First-principles data

Within r²SCAN, Li2MnPt2 in I4/mmm is found to have a crystallographic density D_x of 10.99 g cm⁻³, a decomposition energy ΔE_d (compound minus competing phases) of 59 meV atom⁻¹, a cohesive energy of 4.13 eV/atom and an electronic density of states at the Fermi level N(E_F) of 0.29 per eV per atom. Within r²SCAN, Ta6PdSb in Pm-3 is found to have a crystallographic density D_x of 15.28 g cm⁻³, a cohesive energy of 6.89 eV/atom and an electronic density of states at the Fermi level N(E_F) of 1.49 per eV per atom. LuAuO2 in R-3m was studied in r²SCAN, where its crystallographic density D_x equals 10.74 g cm⁻³ and its cohesive energy equals 5.78 eV/atom. SnNbHTe in R3m was studied in r²SCAN, where its crystallographic density D_x equals 6.92 g cm⁻³, its cohesive energy equals 3.76 eV/atom and its electronic density of states at the Fermi level N(E_F) equals 0.306 per eV per atom.